Computed values

[r²SCAN] hexagonal AlGaRh2Mg4 (space group P-6m2): 3p orbital population per Al atom (occupied states) = 2.7, band center ε_3p − EF of occupied Al states = -2.82 eV
[r²SCAN] monoclinic Mn3WB4 (space group Pm): 5d orbital population per W atom (occupied states) = 5.0, band center ε_5d − EF of occupied W states = -3.87 eV, 3d orbital population per Mn atom (occupied states) = 5.7, band center ε_3d − EF of occupied Mn states = -2.63 eV, 2p orbital population per B atom (occupied states) = 2.7, band center ε_2p − EF of occupied B states = -5.26 eV
[r²SCAN] orthorhombic Ga3Fe4V (space group Fmmm): 4p orbital population per Ga atom (occupied states) = 2.6, band center ε_4p − EF of occupied Ga states = -4.19 eV
[r²SCAN] orthorhombic SnRh4Ti3 (space group Pmma): 3d orbital population per Ti atom (occupied states) = 2.7, band center ε_3d − EF of occupied Ti states = -2.57 eV, 4d orbital population per Rh atom (occupied states) = 8.4, band center ε_4d − EF of occupied Rh states = -3.23 eV, 5s orbital population per Sn atom (occupied states) = 1.3, band center ε_5s − EF of occupied Sn states = -8.91 eV
[r²SCAN] Zr6MnTe2 (space group P-62m): 5p orbital population per Te atom (occupied states) = 4.2, band center ε_5p − EF of occupied Te states = -5.11 eV
[r²SCAN] HoSF (space group P4/nmm): 5d orbital population per Ho atom (occupied states) = 1.5, Ho 5d-band center vs. VBM (occupied states) = -4.04 eV, 3p orbital population per S atom (occupied states) = 4.7, S 3p-band center vs. VBM (occupied states) = -1.91 eV, 2p orbital population per F atom (occupied states) = 5.6, F 2p-band center vs. VBM (occupied states) = -6.05 eV
[r²SCAN] monoclinic InScLa2 (space group P2_1/m): 5s orbital population per In atom (occupied states) = 1.2, band center ε_5s − EF of occupied In states = -5.49 eV, 5p orbital population per In atom (occupied states) = 2.3, band center ε_5p − EF of occupied In states = -1.53 eV
[r²SCAN] rhombohedral Mn3Ti2Sb2 (space group R3m): 3d orbital population per Ti atom (occupied states) = 3.0, band center ε_3d − EF of occupied Ti states = -1.53 eV, 3d orbital population per Mn atom (occupied states) = 5.8, band center ε_3d − EF of occupied Mn states = -2.57 eV, 5s orbital population per Sb atom (occupied states) = 1.6, band center ε_5s − EF of occupied Sb states = -10.69 eV
[r²SCAN] monoclinic PdSeS (space group C2/m): 4d orbital population per Pd atom (occupied states) = 8.9, band center ε_4d − EF of occupied Pd states = -3.00 eV, 4p orbital population per Se atom (occupied states) = 4.2, band center ε_4p − EF of occupied Se states = -3.76 eV, 3p orbital population per S atom (occupied states) = 4.3, band center ε_3p − EF of occupied S states = -4.30 eV
[r²SCAN+rVV10] triclinic C20H15N3O2 (space group P-1): 2p orbital population per N atom (occupied states) = 3.6, N 2p-band center vs. VBM (occupied states) = -4.73 eV
[r²SCAN] monoclinic Hf2NpCa3N6 (space group C2/m): 6d orbital population per Np atom (occupied states) = 1.8, band center ε_6d − EF of occupied Np states = -3.91 eV, 5f orbital population per Np atom (occupied states) = 3.8, band center ε_5f − EF of occupied Np states = -1.31 eV, 5d orbital population per Hf atom (occupied states) = 2.0, band center ε_5d − EF of occupied Hf states = -3.98 eV
[r²SCAN] Ag2Au3F6 (space group R-3c): 4d orbital population per Ag atom (occupied states) = 9.8, band center ε_4d − EF of occupied Ag states = -1.73 eV, 5d orbital population per Au atom (occupied states) = 9.4, band center ε_5d − EF of occupied Au states = -3.40 eV, 2p orbital population per F atom (occupied states) = 5.6, band center ε_2p − EF of occupied F states = -4.48 eV
[r²SCAN] orthorhombic Zn6Pt5Ca3 (space group Pmmn): 5d orbital population per Pt atom (occupied states) = 9.4, band center ε_5d − EF of occupied Pt states = -3.21 eV, 3d orbital population per Zn atom (occupied states) = 10, band center ε_3d − EF of occupied Zn states = -7.36 eV
[r²SCAN] trigonal GaPd6La2 (space group P-3m1): 5d orbital population per La atom (occupied states) = 2.0, band center ε_5d − EF of occupied La states = -3.02 eV, 4f orbital population per La atom (occupied states) = 0.2, band center ε_4f − EF of occupied La states = -2.60 eV, 4d orbital population per Pd atom (occupied states) = 9.3, band center ε_4d − EF of occupied Pd states = -3.19 eV
[r²SCAN] tetragonal VHf4N4 (space group I4/m): 5d orbital population per Hf atom (occupied states) = 2.5, band center ε_5d − EF of occupied Hf states = -4.15 eV, 3d orbital population per V atom (occupied states) = 3.7, band center ε_3d − EF of occupied V states = -1.86 eV, 2p orbital population per N atom (occupied states) = 4.1, band center ε_2p − EF of occupied N states = -5.79 eV
[r²SCAN+rVV10] C8H10N4OS2 (space group P21): 2p orbital population per C atom (occupied states) = 2.5, C 2p-band center vs. VBM (occupied states) = -5.98 eV, 1s orbital population per H atom (occupied states) = 0.6, H 1s-band center vs. VBM (occupied states) = -6.43 eV, 2p orbital population per O atom (occupied states) = 4.6, O 2p-band center vs. VBM (occupied states) = -4.19 eV
[r²SCAN+rVV10] orthorhombic SiAs (space group Cmc2_1): 3p orbital population per Si atom (occupied states) = 2.6, 4s orbital population per As atom (occupied states) = 1.7, As 4s-band center vs. VBM (occupied states) = -10.32 eV, 4p orbital population per As atom (occupied states) = 3.5, As 4p-band center vs. VBM (occupied states) = -2.98 eV
[r²SCAN] orthorhombic Cu3CoLa2 (space group Pmm2): 3d orbital population per Cu atom (occupied states) = 9.7, band center ε_3d − EF of occupied Cu states = -3.19 eV
[r²SCAN] cubic Mg3Ce (space group Fm-3m): 5d orbital population per Ce atom (occupied states) = 3.5, band center ε_5d − EF of occupied Ce states = -1.47 eV, 4f orbital population per Ce atom (occupied states) = 1.2, band center ε_4f − EF of occupied Ce states = -0.53 eV
[r²SCAN+rVV10] C3H2F3N (space group P212121): 2p orbital population per F atom (occupied states) = 5.3, F 2p-band center vs. VBM (occupied states) = -4.25 eV
[r²SCAN+rVV10] monoclinic C10H10N6O (space group C2/c): 2p orbital population per C atom (occupied states) = 2.7, C 2p-band center vs. VBM (occupied states) = -5.13 eV, 1s orbital population per H atom (occupied states) = 0.6, H 1s-band center vs. VBM (occupied states) = -6.45 eV, 2p orbital population per O atom (occupied states) = 5.1, O 2p-band center vs. VBM (occupied states) = -3.00 eV
[r²SCAN+U] triclinic TiVP2O8 (space group P1): 3d orbital population per Ti atom (occupied states) = 2.0, Ti 3d-band center vs. VBM (occupied states) = -5.61 eV, 3d orbital population per V atom (occupied states) = 3.3, V 3d-band center vs. VBM (occupied states) = -1.69 eV, 3p orbital population per P atom (occupied states) = 1.0, P 3p-band center vs. VBM (occupied states) = -7.77 eV
[r²SCAN] monoclinic PuAg2Na2Se4 (space group C2/m): 4d orbital population per Ag atom (occupied states) = 9.8, Ag 4d-band center vs. VBM (occupied states) = -3.89 eV, 6d orbital population per Pu atom (occupied states) = 2.4, 5f orbital population per Pu atom (occupied states) = 5.2, Pu 5f-band center vs. VBM (occupied states) = -1.44 eV, 4p orbital population per Se atom (occupied states) = 4.7
[r²SCAN] orthorhombic Al2Pd8Sb (space group Imm2): 4d orbital population per Pd atom (occupied states) = 9.4, band center ε_4d − EF of occupied Pd states = -2.96 eV, 3p orbital population per Al atom (occupied states) = 2.0, band center ε_3p − EF of occupied Al states = -3.62 eV, 5s orbital population per Sb atom (occupied states) = 1.5, band center ε_5s − EF of occupied Sb states = -10.41 eV